When Li2PbSe4Th (space group #10) is calculated with r²SCAN, the mean distance from the Pb site to its 6 nearest neighbours is 3.044 Å.